Computed values

According to PET-OMAD-S+D3(BJ) (machine-learned potential), MgHgSn₂As₃P in No. 1 has a conventional cell volume of 208.9 Å³ and a number of formula units Z of 1.
According to r2SCAN meta-GGA, Al₆P₂As₃Sb in No. 156 has a conventional cell volume (Z = 1) of 276.9 Å³.
At the DFT (PBEsol) level, MgGaP in No. 129 shows a conventional cell volume of 114.1 Å³ and a number of formula units Z of 2.
At the r2SCAN+U level, Gd₂MgFeO₆ in No. 148 shows a conventional cell volume (hexagonal axes, 30 atoms) of 326.7 Å³.
At the r2SCANh level, SrCa₂MoO₆ in No. 2 shows a conventional cell volume of 288.2 Å³ and a number of atoms in the cell of 20.
According to r2SCAN meta-GGA, Ba3O in C2221 has a conventional cell volume of 634.1 Å³ and a number of atoms in the cell of 16.
At the MACE-MPA-0 (machine-learned potential) level, Ti₂CrN in No. 160 shows a conventional cell volume (hexagonal axes) of 148.4 Å³, a number of formula units Z of 3 and a volume per atom of 12.37 Å³.
At the r2SCAN+D3(BJ) level, Ag2SiSe3 in Cm shows a conventional cell volume of 289.4 Å³ and a number of atoms in the cell of 12.
At the PET-OMAD-S (machine-learned potential) level, SrAuGe₃ in No. 107 shows a conventional cell volume (10 atoms) of 212.2 Å³.
At the r2SCAN meta-GGA level, Gd₄P₃Sb in No. 65 shows a conventional cell volume of 405.9 Å³ and a number of formula units Z of 2.
At the r2SCAN meta-GGA level, ZrPt5Sb in P4/mmm shows a conventional cell volume of 124.0 Å³ and a number of formula units Z of 1.
According to MACE-MPA-0 (a learned potential that was trained on PBE), at its own relaxed structure and not DFT's, cubic TaN has a conventional cell volume (Z = 4) of 88.00 Å³.
According to r2SCAN+rVV10, LaSnBi in No. 129 has a conventional cell volume of 188.0 Å³, a number of atoms in the cell of 6 and a volume per atom of 31.34 Å³.
At the EAM (force field) level, MoNi₃ in No. 59 (remark: doubtful: it relaxed to a cell whose proportions differ from the given one's by over 8%) shows a conventional cell volume (Z = 2) of 95.69 Å³ and a volume per atom of 11.96 Å³.
According to DFT (PBEsol), ordered SrZr₀.₅Hf₀.₅O₃ in No. 99 has a conventional cell volume of 139.8 Å³ and a number of atoms in the cell of 10.
At the DFT (PBEsol) level, RbGa3C5 in Amm2 shows a conventional cell volume of 405.5 Å³ and a number of formula units Z of 2.
At the DFT (PBEsol) level, Sr₃CoC₃P₂N in No. 6 shows a conventional cell volume (20 atoms) of 398.5 Å³.
At the SevenNet-0 (machine-learned potential) level, BaMgAg₂P₂O₈ in No. 147 shows a conventional cell volume (14 atoms) of 184.0 Å³.
At the r2SCAN meta-GGA level, YbO₂ in No. 12 shows a conventional cell volume (Z = 4) of 146.4 Å³.
According to r2SCAN meta-GGA, Ag₂O₃ in No. 43 has a conventional cell volume (Z = 8) of 500.3 Å³.
At the r2SCAN meta-GGA level, NbIr₃ in No. 166 shows a conventional cell volume (hexagonal axes, 12 atoms) of 177.9 Å³.
At the r2SCAN+rVV10 level, Rb₄BaSb₂ in No. 166 shows a conventional cell volume (hexagonal axes) of 930.9 Å³ and a number of formula units Z of 3.
At the r2SCAN meta-GGA level, Nb₂Ni₂Au in No. 127 shows a conventional cell volume of 147.9 Å³, a number of formula units Z of 2 and a volume per atom of 14.79 Å³.
At the HSE06+D3 level, InSiTe₃ in No. 162 shows a conventional cell volume of 314.1 Å³ and a number of formula units Z of 2.
At the HSE06 hybrid DFT level, InTaO₄ in No. 65 shows a conventional cell volume of 148.3 Å³ and a number of atoms in the cell of 12.
At the DFT (PBEsol) level, SrZnIn in C2/m shows a conventional cell volume (Z = 4) of 308.0 Å³.
At the DFT-LDA level, ordered Hf₀.₅Ti₀.₅S₂ in No. 7 shows a conventional cell volume of 210.6 Å³, a number of atoms in the cell of 12 and a volume per atom of 17.55 Å³.
At the DFT-LDA level, Ga₅BAsSb₅ in No. 25 shows a conventional cell volume (Z = 1) of 300.1 Å³.
According to r2SCAN meta-GGA, LiV4C4 in I4/mmm has a conventional cell volume of 177.5 Å³ and a number of atoms in the cell of 18.
According to r2SCAN meta-GGA, Zr₄CoPt in No. 97 has a conventional cell volume of 231.8 Å³ and a number of formula units Z of 2.
According to r2SCAN meta-GGA, K₃Y₂ScS₆ in No. 5 has a conventional cell volume of 2993 Å³ and a number of formula units Z of 10.
According to PET-OMat-S (machine-learned potential), Sc3RhCo2 in P4/mmm has a conventional cell volume (Z = 1) of 94.79 Å³.